Calculated properties

compound  space group  case  theory  remark  result
PbZr2O2  I4/mmm  -  r2SCAN meta-GGA  -  electrons per atom (filled shells, Pb 6s) 1.5; band centre from the Fermi level (filled shells, Pb 6s) -9.13 eV; electrons per atom (filled shells, Pb 6p) 3.1; band centre from the Fermi level (filled shells, Pb 6p) -2.38 eV; electrons per atom (filled shells, Zr 4d) 2.3; band centre from the Fermi level (filled shells, Zr 4d) -4.31 eV
BaHBrCl  Pm  at 2 GPa  HSE06 hybrid DFT  -  volume 26 Å³ per atom
film of Ca2V2O7(001) on WS2(0001)  -  -  r2SCAN+rVV10  -  work of separation 0.356 J/m²; shortest distance across 2.77 Å; interface dipole 0.0987 eV
tetragonal Al3Mn  No. 139  -  r2SCAN meta-GGA  -  bulk modulus 80 GPa
Rb7NbAs4  Pmn21  -  r2SCAN+rVV10  -  electron density of states mass 5.4 m_e; effective density of conduction states at 300 K 3.2e+20 per cm³; distance to the next conduction band 0.00 eV; hole mass 2.3 m_e; hole density of states mass 2.2 m_e; effective density of valence states at 300 K 8.2e+19 per cm³
rhombohedral Cr2MnZnO6  No. 146  calculated at 300 K  r2SCAN+U  -  frequency below which heat is carried in 100 nm grains (50%) 106 cm-1; frequency below which heat is carried in 100 nm grains (90%) 279 cm-1
SrSi6N8(100) covered by MoSi2(001)  -  -  r2SCAN+rVV10 with HSE06 band edges  this method failed a lab check: a barrier's change between two metals on one substrate  electron barrier 1.58 eV; hole barrier 2.86 eV
ilmenite-type SnZnO3  No. 148  O self-interstitial (O_i), at the allowed chemical potentials that minimize its formation energy  r2SCAN with HSE06 band edges  -  formation energy with Fermi level at valence band top (charge +1) 2.14 eV; formation energy with Fermi level at valence band top (charge 0) 3.36 eV; formation energy with Fermi level at valence band top (charge -1) 6.59 eV; formation energy with Fermi level at valence band top (charge -2) 9.18 eV
tetragonal Ga2MgSc3  No. 123  -  r2SCAN meta-GGA  -  absorption of a small sphere in water (400 to 700 nm) 17 μm²/μm³; absorption of a small sphere in water (700 to 1350 nm) 3.4 μm²/μm³
tetragonal Sc10Ge4N3  No. 139  -  r2SCAN meta-GGA  -  elastic constant (C11) 243 GPa; elastic constant (C12) 47.2 GPa; elastic constant (C13) 53.7 GPa; elastic constant (C33) 222 GPa; elastic constant (C44) 59.8 GPa; elastic constant (C66) 74.2 GPa
tetragonal Pb2Co  No. 140  -  r2SCAN meta-GGA  -  density 11.76 g/cm³; energy above competing phases 318 meV/atom; cohesive energy 3.14 eV/atom; states at Fermi level 0.54 per eV per atom
Pnma Sn2S3(001) on R3m InGaZnO4(11-20)  -  -  r2SCAN+rVV10  -  work of separation 0.430 J/m²; shortest distance across 2.27 Å; interface dipole 0.303 eV
triclinic C22H30CoN12O8  No. 2  -  r2SCAN+rVV10 shifted to the HSE06 gap  -  refractive index at long wavelengths 1.66; electronic permittivity 2.76; refractive index at 589 nm 1.68; birefringence at long wavelengths 0.222; birefringence at 589 nm 0.233; Abbe number 43
orthorhombic Mn3As(010) surface  No. 63  -  r2SCAN meta-GGA  -  work function 3.6 eV
chalcopyrite CdSiAs2  I-42d  -  r2SCAN+rVV10, quasi-harmonic to first order  -  mean linear thermal expansion at 300 K by r2SCAN 5.3 10⁻⁶/K; mean linear thermal expansion from 300 to 1000 K by r2SCAN 6.0 10⁻⁶/K; mean Grüneisen parameter at 300 K by r2SCAN 0.70; thermal pressure coefficient at 300 K by r2SCAN 1.11 MPa/K; thermal expansion along a at 300 K by r2SCAN 8.0 10⁻⁶/K; thermal expansion along b at 300 K by r2SCAN 8.0 10⁻⁶/K
1T-SnSe2  -  temperature: 300, bands: hse06, carriers: electrons, doping: 19  strained cells' stresses (r2SCAN+rVV10)  -  longitudinal modulus, as AMSET was given it 59 GPa
orthorhombic La2OTe2  No. 72  -  r2SCAN+rVV10  -  volume 28 Å³ per atom
LuRu2  P63/mmc  -  r2SCAN meta-GGA  -  bulk modulus 190 GPa
triclinic PuNaH2Br8  No. 2  -  r2SCAN+rVV10  -  energy above hull 48 meV/atom; cohesive energy 2.78 eV/atom; density 4.28 g/cm³; formation energy with spin-orbit coupling -1.022 eV/atom
orthorhombic AlGaCa2O5  No. 46  calculated at 600 K  r2SCAN meta-GGA  -  frequency below which heat is carried in 100 nm grains (50%) 86 cm-1; frequency below which heat is carried in 100 nm grains (90%) 478 cm-1
orthorhombic TaRbTeO6  No. 74  temperature: 300  Boltzmann equation in r2SCAN  -  mean lattice thermal conductivity in r2SCAN at 300 K 3.57 W/(m K); lattice thermal conductivity in its worst direction at 300 K by the Boltzmann equation in r2SCAN 2.77 W/(m K); ratio of the best direction's lattice thermal conductivity to the worst's at 300 K by the Boltzmann equation in r2SCAN 1.61; mean width of the phonons, as a share of their frequency, in r2SCAN at 300 K 4.2 %; share of the lattice thermal conductivity that is tunnelling between modes at 300 K by the Boltzmann equation in r2SCAN 11.90 %
Ca2Pd5Sn  I4mm  -  r2SCAN meta-GGA  -  states at the Fermi level per eV per atom of its element (Ca 3d) 0.079; states at the Fermi level per eV per atom of its element (Pd 4d) 0.19; states at the Fermi level per eV per atom of its element (Sn 5s) 0.031; states at the Fermi level per eV per atom of its element (Sn 5p) 0.41
hexagonal AlNi3B  No. 194  -  r2SCAN meta-GGA  -  states at the Fermi level per eV per atom of its element (Ni 3d) 0.61; states at the Fermi level per eV per atom of its element (Al 3p) 0.25; states at the Fermi level per eV per atom of its element (B 2p) 0.32
Cd2VCl6  R-3  -  r2SCAN+U+rVV10  -  net moment 0.0 μB per atom